Calculated properties

Task: estimate the SevenNet-l3i5 (machine-learned potential) result for CrB-type YCo.
Answer: conventional cell volume (Z = 4) 161.4 Å³

Q: What does DFT (r2SCAN) give for Al₃BAs₄ [Amm2]?
A: The conventional cell volume (Z = 2) is 329.0 Å³ and the volume per atom is 20.56 Å³.

Q: What does DFT (r2SCAN) give for LiV₃O₄ [Cmmm]?
A: The conventional cell volume (Z = 2) is 146.9 Å³ and the volume per atom is 9.180 Å³.

Task: estimate the DFT (r2SCAN) result for La₄IrSn [P2₁/m].
Answer: conventional cell volume (Z = 2) 391.7 Å³ and volume per atom 32.64 Å³

Q: What does MS2 give for ScHfPt₆ [R3̄m]?
A: The conventional cell volume (hexagonal axes, 48 atoms) is 747.8 Å³.

Task: estimate the rigid-ion Morse (force field) result for GeSi₂O₆ [C222].
Answer: conventional cell volume (Z = 2) 268.0 Å³

Q: What does r2SCAN+rVV10 give for Eu₂TeI₂ [P3̄m1]?
A: The conventional cell volume (Z = 1) is 199.6 Å³.

Task: estimate the r2SCAN+rVV10 result for Dy₁₀Sn₃Sb₃ [P6̄2m].
Answer: conventional cell volume 437.6 Å³, number of atoms in the cell 16 and volume per atom 27.35 Å³

Q: What does DFT (r2SCAN) give for Nb3Mn2Al3 [Immm]?
A: The conventional cell volume (16 atoms) is 254.6 Å³.

Q: What does r2SCAN+rVV10 give for MgIrO₃ [R3̄]?
A: The conventional cell volume (hexagonal axes) is 316.5 Å³, the number of atoms in the cell is 30 and the volume per atom is 10.55 Å³.

Task: estimate the DFT (r2SCAN) result for rhombohedral perovskite praseodymium aluminate.
Answer: conventional cell volume (hexagonal axes, Z = 6) 321.6 Å³ and volume per atom 10.72 Å³

Q: What does r2SCAN+rVV10 give for Tl2AgNpBr8 [P2/m]?
A: The conventional cell volume (Z = 1) is 405.6 Å³ and the volume per atom is 33.80 Å³.

Q: What does vdW-DF2 give for Sc₃HfZr₂Ru₆ [Immm]?
A: The conventional cell volume (24 atoms) is 430.8 Å³ and the volume per atom is 17.95 Å³.

Task: estimate the DFT (r2SCAN) result for Nb₃Mn₂Ag [P4/mmm].
Answer: conventional cell volume 92.83 Å³, number of formula units Z 1 and volume per atom 15.47 Å³

Task: estimate the DFT-PBE result for wurtzite InP [P63mc].
Answer: conventional cell volume 105.8 Å³ and number of formula units Z 2

Task: estimate the DFT-PBEsol result for CsY₅S₈ [C2/m].
Answer: conventional cell volume 738.6 Å³ and number of formula units Z 2

Task: estimate the DFT-PBE result for GeSc₂Te₄ [I4̄m2].
Answer: conventional cell volume (14 atoms) 408.8 Å³ and volume per atom 29.20 Å³

Task: estimate the r2SCAN+D4 result for PrH2 [Fm-3m].
Answer: conventional cell volume 169.8 Å³ and number of formula units Z 4

Task: estimate the AM05 result for InAl3P2SbAs [Cm].
Answer: conventional cell volume 389.4 Å³ and number of atoms in the cell 16

Q: What does PET-OMat-S (machine-learned potential) give for HFeS₂ [Cmcm]?
A: The conventional cell volume is 224.5 Å³ and the number of formula units Z is 4.

Task: estimate the r2SCAN+D3(BJ)-ATM result for ZrAuGa [Pnma].
Answer: conventional cell volume (Z = 4) 214.4 Å³ and volume per atom 17.86 Å³

Task: estimate the DFT (r2SCAN) result for Pt₂NiCu₉ [P3̄m1].
Answer: conventional cell volume (Z = 1) 145.0 Å³

Task: estimate the hybrid DFT (HSE06) result for RbAu₃Se₂ [P3̄m1].
Answer: conventional cell volume (6 atoms) 191.8 Å³

Task: estimate the SOGGA result for Pd2Ag5 [C2/m].
Answer: conventional cell volume (14 atoms) 219.9 Å³ and volume per atom 15.71 Å³